Computed values

## Mg4Mn3Ga3 (Cmmm)
r2SCAN results
ΔHf: -0.15 eV per atom

## BaMnP2O7 (No. 14), temp. 600 K
r2SCAN+U results
median free path ℓ of the phonons that carry heat: 7.5 nm
κ-weighted median phonon speed: 2.5 km/s
median lifetime of the phonons responsible for heat conduction: 2.9 ps

## LiTa2N3 (Immm)
r2SCAN results
K0: 272 GPa

## Pt3CuZn4 (No. 139)
r2SCAN results
reflectivity at 450 nm: 52 %
reflectivity at 550 nm: 57 %
reflectivity at 633 nm: 64 %
reflectivity at 650 nm: 66 %